{"compound": "ScFe6Ga6", "space_group": "Immm", "method": "DFT-r2SCAN", "largest atomic moment [μB]": 2.43, "magnetisation [T]": 0.839, "size of the spin polarisation at Fermi level [%]": 53, "lead of parallel spins over the best other order [meV per magnetic atom]": 7}
{"compound": "FeBiTe", "space_group": "P2_1/c", "method": "PET-OMat-S (machine-learned potential)", "remark": "doubtful: the cells may differ in a second way, such as a distortion that only some of them made, so their differences needn't come from the stated change; without LO-TO splitting", "highest zone-center phonon frequency [cm⁻¹]": 265}
{"compound": "Li6PO5I", "space_group": "F-43m", "system": "(001) in-plane biaxial strain of +3%", "method": "MS0", "volume [Å³ per atom]": 11.6}
{"compound": "Nb2Se", "space_group": "P4/nmm", "method": "HISS", "density of states within about 0.4 eV of the Fermi level [states/eV per atom]": 0.440}